crystal  space group  method  result
monoclinic Ba<sub>2</sub>ZnNAs  P2<sub>1</sub>/m  PET-OMAD-S (machine-learned potential)  conventional cell volume 254.1 Å³; number of formula units Z 2; volume per atom 25.41 Å³
trigonal Nb<sub>3</sub>CP<sub>2</sub>  P-3m1  PBEsol  conventional cell volume (Z = 2) 170.4 Å³